Calculated properties

Compound & Space group & System & Functional & Remark & Result & measured \\
\hline
monoclinic HfSi2O6 & No. 15 & - & r2SCAN, harmonic & - & r2SCAN ratio of the top to the bottom of the first phonon gap (1 if gapless) 1; E_ZPE (r2SCAN) 92.6 meV/atom; vibrational contribution to the entropy at 298 K using the r²SCAN functional 138.6 J/(mol K) & - \\
CaV4O8 & C2/m & - & r2SCAN+U & - & convex hull distance ΔE_hull 112 meV/atom; DOS at E_F 0.22 per eV per atom; γ_bare 6.9 mJ/(mol K²); crystal density 3.74 g/cm3 & - \\
orthorhombic Gd4Ni13C4 & No. 65 & - & r2SCAN & - & convex hull distance ΔE_hull 10 meV/atom; cohesive energy 5.40 eV per atom; DOS at E_F 0.40 per eV per atom; γ_bare 19.7 mJ/(mol K²); crystal density 8.87 g/cm3 & - \\
Sc5CuAu4 & P4/mmm & - & r2SCAN & - & convex hull distance ΔE_hull 8 meV/atom; cohesive energy 4.51 eV per atom; DOS at E_F 0.59 per eV per atom; γ_bare 13.8 mJ/(mol K²); crystal density 9.45 g/cm3; formation energy per atom including spin-orbit coupling -0.765 eV per atom & - \\
L12 NbRu3 & No. 221 & +2.4% uniaxial strain along [110] & PBEsol+DMFT & - & electronic heat capacity coefficient 12.896 mJ/(mol K²) & - \\
KUS2 & R-3m & - & r2SCAN+rVV10 & - & convex hull distance ΔE_hull 0.0 meV/atom; cohesive energy 5.05 eV per atom; DOS at E_F 0.11 per eV per atom; γ_bare 1.04 mJ/(mol K²); crystal density 5.34 g/cm3; formation energy per atom including spin-orbit coupling -1.759 eV per atom & - \\
orthorhombic CaMgPtSn & No. 38 & - & r2SCAN & - & convex hull distance ΔE_hull 31 meV/atom; cohesive energy 4.01 eV per atom; DOS at E_F 0.35 per eV per atom; γ_bare 3.24 mJ/(mol K²); crystal density 7.02 g/cm3; formation energy per atom including spin-orbit coupling -0.809 eV per atom & - \\
amorphous B0.51Si0.49O1.745 & - & - & r2SCAN+rVV10 & a learned potential made the glass & vibrational entropy at 300 K 1.67 k_B per atom; ZPVE 117 meV/atom & - \\
rhombohedral Y2RuCo3 & No. 166 & - & PBEsol+DMFT & - & electronic heat capacity coefficient 33.900 mJ/(mol K²) & - \\
CaMgB14 & Imma & - & r2SCAN & - & isochoric molar heat capacity at 50 K 6 J/(mol K); isochoric molar heat capacity at 100 K 32 J/(mol K); isochoric molar heat capacity at 200 K 114 J/(mol K); isochoric molar heat capacity at 298 K 197 J/(mol K); isochoric molar heat capacity at 600 K 325 J/(mol K); isochoric molar heat capacity at 1000 K 370 J/(mol K) & - \\
orthorhombic MgCuIn2 & No. 63 & - & r2SCAN & - & convex hull distance ΔE_hull 20 meV/atom; cohesive energy 2.70 eV per atom; DOS at E_F 0.26 per eV per atom; γ_bare 2.44 mJ/(mol K²); crystal density 6.56 g/cm3 & - \\
rhombohedral Ca3Ni2PdPt6 & No. 166 & - & r2SCAN & - & convex hull distance ΔE_hull 30 meV/atom; cohesive energy 5.22 eV per atom; DOS at E_F 0.45 per eV per atom; γ_bare 12.8 mJ/(mol K²); crystal density 11.93 g/cm3; formation energy per atom including spin-orbit coupling -0.724 eV per atom & - \\
rock-salt YS & Fm-3m & spin-orbit: if heavy & r2SCAN with the coupling to phonons & - & Sommerfeld coefficient γ (r2SCAN, SOC-corrected where applicable) 3.63 mJ/(mol K²) & Sommerfeld coefficient = 3 mJ/(mol K²) (single crystal, uncertainty 0.001, thermal relaxation calorimetry) \\
Mg2Pt3Al5 & Cmc21 & - & r2SCAN & - & convex hull distance ΔE_hull 81 meV/atom; cohesive energy 4.64 eV per atom; DOS at E_F 0.30 per eV per atom; γ_bare 7.2 mJ/(mol K²); crystal density 7.70 g/cm3; formation energy per atom including spin-orbit coupling -0.794 eV per atom & - \\
Ti3O & Cmmm & - & r2SCAN & - & convex hull distance ΔE_hull 0.0 meV/atom; cohesive energy 5.75 eV per atom; DOS at E_F 0.51 per eV per atom; γ_bare 4.80 mJ/(mol K²); crystal density 4.96 g/cm3 & - \\
tetragonal LaSnSe & No. 139 & - & r2SCAN+rVV10 & - & convex hull distance ΔE_hull 25 meV/atom; cohesive energy 5.02 eV per atom; DOS at E_F 0.47 per eV per atom; γ_bare 3.36 mJ/(mol K²); crystal density 6.60 g/cm3; formation energy per atom including spin-orbit coupling -1.559 eV per atom & - \\